LaCaAuAg (F-43m) by DFT (r2SCAN) → unit cell volume (16 atoms) 409.8 Å³
Dy2MgCu2 (P4/mbm) by DFT (r2SCAN) → unit cell volume (10 atoms) 211.2 Å³, volume per atom 21.12 Å³
SrCd2Sb2 (P-3m1) by PET-OMat-S (machine-learned potential) → unit cell volume (Z = 1) 157.6 Å³, volume per atom 31.52 Å³
La2SiP2S2 (Imma) by DFT (r2SCAN) → unit cell volume (Z = 4) 719.6 Å³
Mo5RhAl2 (P-4m2) by DFT (PBEsol) → unit cell volume 118.2 Å³, number of atoms in the cell 8
La4Pt6O19 (Pn-3) by DFT (r2SCAN) → unit cell volume (Z = 2) 782.4 Å³
KYS2 (R-3m) by DFT (PBEsol) → unit cell volume (hexagonal axes, 12 atoms) 300.4 Å³
lithium indium telluride (P3m1) by DFT (PBEsol) → unit cell volume (Z = 1) 127.9 Å³
Na3Mn4Te6 (C2/m) by DFT (r2SCAN) → unit cell volume (Z = 2) 788.8 Å³
LaRhAl6 (P4/mmm) by r²SCAN+rVV10 → unit cell volume (Z = 1) 153.2 Å³
ZrVSi (I4/mmm) by DFT (r2SCAN) → unit cell volume (Z = 4) 197.5 Å³, volume per atom 16.46 Å³
Ge2ZrHfO6 (P4/mmm) by DFT (r2SCAN) → unit cell volume 136.6 Å³, number of formula units Z 1
NdFe12B6 (R-3m) by DFT (PBE) → unit cell volume (hexagonal axes, Z = 3) 593.4 Å³
diindium pentatelluride (I4/m) by PET-OMat-S+D3(BJ) (machine-learned potential) → unit cell volume 469.1 Å³, number of formula units Z 2, volume per atom 33.50 Å³
Y3MoO6 (R-3) by PET-OMat-S (machine-learned potential) → unit cell volume (hexagonal axes) 870.3 Å³, number of atoms in the cell 60
Ge2TeS6 (C2) by r²SCAN+rVV10 → unit cell volume 897.8 Å³, number of atoms in the cell 36, volume per atom 24.94 Å³
Zn3S2Te (P3m1) by hybrid DFT (HSE06) → unit cell volume 136.9 Å³, number of formula units Z 1
magnesium oxide (P6_3mc) by rigid-ion Morse (force field) → unit cell volume (Z = 4) 96.93 Å³
Cs2MgPbTe4 (I-42m) by rMS-RPBEl → unit cell volume 721.0 Å³, number of formula units Z 2
MgNi3B2 (P6_422) by DFT (PBE) → unit cell volume 180.0 Å³, number of atoms in the cell 18
ZnIn4As4S (R3m) by DFT-LDA → unit cell volume (hexagonal axes) 779.9 Å³, number of atoms in the cell 30
InGaY4Sb6 (Cm) by HISS → unit cell volume 835.3 Å³, number of formula units Z 2
indium nitride by rev-vdW-DF2 → unit cell volume 63.20 Å³, number of atoms in the cell 4, volume per atom 15.80 Å³
rock-salt KBr (Fm-3m) by r²SCAN+D4 → unit cell volume 284.9 Å³, number of formula units Z 4
Ba3CaRu2O9 (P-3m1) by DFT (r2SCAN) → unit cell volume (Z = 1) 209.7 Å³
WPd12 (Im-3) by DFT (r2SCAN) → unit cell volume (26 atoms) 403.3 Å³
thallium tellurite (P6_3) by hybrid DFT (HSE06) → unit cell volume (Z = 2) 310.8 Å³
La6Se5S (C2/m) by r²SCAN+rVV10 → unit cell volume (24 atoms) 662.9 Å³, volume per atom 27.62 Å³
WPtRh (I4mm) by DFT (r2SCAN) → unit cell volume (6 atoms) 89.28 Å³
In2MnZr2S6 (C2/m) by hybrid DFT (HSE06) (remark: not the ground state) → unit cell volume (22 atoms) 537.1 Å³
Cr2CdC (R3m) by rMS-RPBEl (remark: doubtful) → unit cell volume (hexagonal axes, 12 atoms) 153.0 Å³
germanium disulfide (P3_121) by WC → unit cell volume 204.6 Å³, number of atoms in the cell 9